Computed values

tetragonal AuCu$_{3}$ in I4/mmm, #139 by PET-OMat-S (machine-learned potential) → unit cell volume (Z = 2) 107.2 Å³
SrCd3O4 in Pm-3m by HSE06 → unit cell volume 111.9 Å³, number of formula units Z 1, volume per atom 13.99 Å³